DFT (LDA) gives Ge1 Si1 Ta2 (space group Cmmm) a mean atomic volume of 15.7 Å^3/atom.

DFT-r2SCAN predicts that intermetallic Sc5Ni6Al (space group Immm) has a CIE 1976 lightness of 66, a CIELAB a* (+ red, − green) of 5, a CIELAB b* of -3 and a metric chroma C*ab of 6.

DFT-r2SCAN predicts that intermetallic Zr5Ni2Rh (space group I4/mcm) has an imaginary part of the interband dielectric function at 3 eV of 16 and an imaginary part of the interband dielectric function at 5 eV of 9.0.

DFT-HSE06 predicts that Ge incorporated on the Al sublattice (Ge_Al) in intermetallic RuAl2 (space group I4/mmm) (1 in 32) has a substitution energy E_sub of 1.40 eV.

DFT-r2SCAN predicts that Au5Sb (gold antimonide) (space group C2/m) has a Vzz(Sb) of 3.36 ×10²¹ V/m², an electric field gradient asymmetry η at the antimony nucleus of 0.17, a Sb quadrupolar coupling constant CQ (absolute value) of 44.1 MHz and a maximum antimony nuclear quadrupole resonance (NQR) frequency of 13.1 MHz.

full matrix elements in PBEsol, on HSE06's bands gives RaHo2PdO5 (radium holmium palladium oxide) (space group P4/mbm) a μn computed using full matrix elements of 1.3 cm² V⁻¹ s⁻¹.

DFT-r2SCAN gives a (100) film of Ni2Si (about 8 Å thick, with Co for the outermost Ni) a magnetic moment per atom of 0.19 Bohr magnetons per atom.

DFT-r2SCAN predicts that intermetallic Y3Fe2Al4 (space group P-1) has a 4d orbital population per Y atom (occupied states) of 2.2, an EF-referenced center of mass of the occupied Y 4d partial DOS of -1.93 eV, a 3d orbital population per Fe atom (occupied states) of 6.7, an EF-referenced center of mass of the occupied Fe 3d partial DOS of -2.57 eV, a 3p orbital population per Al atom (occupied states) of 2.4 and an EF-referenced center of mass of the occupied Al 3p partial DOS of -2.80 eV.